the sodium chromium tungsten oxide NaCrW$_{2}$O$_{8}$ (space group P2/c) was studied in r2SCAN+U, where its cell volume V (Z = 2) equals 278.2 Å³.
lanthanum dioxymonocyanamide (La$_{2}$O$_{2}$(CN$_{2}$)) (space group Fmmm) was studied in r²SCAN, where its cell volume V (28 atoms) equals 448.3 Å³ and its volume per atom equals 16.01 Å³.
Within r²SCAN, the cesium yttrium selenide CsYSe$_{2}$ (space group R-3m) is found to have a cell volume V (hexagonal axes) of 391.7 Å³ and a number of atoms in the cell of 12.
Ba4CuAu3As4 (space group Imm2) was studied in r²SCAN, where its cell volume V equals 647.5 Å³ and its number of formula units Z equals 2.
tetragonal thallium indium ditelluride was studied in GGA-PBE, where its cell volume V (Z = 4) equals 555.3 Å³.
Within r²SCAN, zinc blende gallium phosphide (space group F-43m) is found to have a cell volume V (8 atoms) of 164.4 Å³.
Within GGA-PBEsol, Ru3Al5 (space group P2/m) is found to have a cell volume V of 121.0 Å³ and a number of formula units Z of 1.
Within HSE06+D3, Ge2As2Se5 (space group P-3m1) is found to have a cell volume V of 192.5 Å³ and a number of formula units Z of 1.